Computed values

Be2As2O7 (P-3) was studied in r2SCAN+rVV10, where its cell volume (11 atoms) equals 149.6 Å³.